r2SCAN with HSE06 band edges run on orthorhombic aluminum molybdate, F substituting for O (FO), site 8d at 0.24 0.18 0.49 (remark: further charges may be stable) finished: zero-phonon line (ZPL) for hole capture at q = 0 = 3.67 eV, Franck-Condon shift d_FC for capture of a hole by a center of charge 0 = 1.42 eV, mean phonon energy of the q → q + 1 hole-capture transition with q = 0 = 68 meV, lower limit of the Huang-Rhys parameter for hole capture at q = 0 = 20.7, classical barrier for nonradiative hole capture in charge state 0 = 0.89 eV, PL peak position for radiative hole capture by the 0 charge state = 2.25 eV
r2SCAN with HSE06 band edges run on chalcopyrite GaAlN2, C substituting for N (CN) finished: ZPL (e⁻ capture at q = 0) = 2.72 eV, reorganization energy for electron capture by the q = 0 defect = 0.65 eV, avg. phonon energy (e⁻ capture at q = 0) = 73 meV, lower bound on the Huang–Rhys factor S for electron capture in charge state 0 = 8.9, classical activation energy for non-radiative electron capture by a centre of charge 0 = 1.66 eV, peak emission energy E_em for electron capture at charge 0 (if radiative) = 2.07 eV
DD-RSH-CAM run on wurtzite gallium nitride, interstitial W (W_i) (remark: further charges may be stable) finished: zero-phonon line (ZPL) for hole capture at q = +2 = 1.84 eV, full width at half maximum of the emission band at 300 K for hole capture at charge +2 = 0.57 eV
r2SCAN with HSE06 band edges run on magnesium orthotellurate (R3), interstitial H (H_i) finished: zero-phonon line (ZPL) for hole capture at q = 0 = 4.16 eV, Franck-Condon shift d_FC for capture of a hole by a center of charge 0 = 1.55 eV, mean phonon energy of the q → q + 1 hole-capture transition with q = 0 = 67 meV, lower limit of the Huang-Rhys parameter for hole capture at q = 0 = 23.0, classical barrier for nonradiative hole capture in charge state 0 = 1.10 eV, PL peak position for radiative hole capture by the 0 charge state = 2.61 eV
DD-RSH-CAM run on diamond (carbon), interstitial Fe (Fe_i) finished: ZPL (e⁻ capture at q = +1) = 4.02 eV, reorganization energy for electron capture by the q = +1 defect = 0.13 eV, avg. phonon energy (e⁻ capture at q = +1) = 87 meV, lower bound on the Huang–Rhys factor S for electron capture in charge state +1 = 1.6, classical activation energy for non-radiative electron capture by a centre of charge +1 = 27.94 eV, peak emission energy E_em for electron capture at charge +1 (if radiative) = 3.88 eV
r2SCAN with HSE06 band edges run on BeCdSi2P4 (I-4), Cr substituting for Cd (CrCd) finished: ZPL (e⁻ capture at q = +1) = 1.34 eV, reorganization energy for electron capture by the q = +1 defect = 0.14 eV, avg. phonon energy (e⁻ capture at q = +1) = 42 meV, lower bound on the Huang–Rhys factor S for electron capture in charge state +1 = 3.4, classical activation energy for non-radiative electron capture by a centre of charge +1 = 2.52 eV, peak emission energy E_em for electron capture at charge +1 (if radiative) = 1.20 eV
DD-RSH-CAM run on h-boron nitride (P6_3/mmc), K substituting for B (KB) finished: ZPL (e⁻ capture at q = 0) = 3.66 eV, reorganization energy for electron capture by the q = 0 defect = 1.04 eV, peak emission energy E_em for electron capture at charge 0 (if radiative) = 2.61 eV, full width at half maximum of the emission band at 300 K for electron capture at charge 0 = 0.79 eV
HSE06 run on rhombohedral barium titanate, Dy substituting for Ba (DyBa) (remark: further charges may be stable) finished: zero-phonon line (ZPL) for hole capture at q = 0 = 3.65 eV, Franck-Condon shift d_FC for capture of a hole by a center of charge 0 = 0.94 eV, mean phonon energy of the q → q + 1 hole-capture transition with q = 0 = 77 meV, classical barrier for nonradiative hole capture in charge state 0 = 1.94 eV, PL peak position for radiative hole capture by the 0 charge state = 2.71 eV, full width at half maximum of the emission band at 300 K for hole capture at charge 0 = 0.67 eV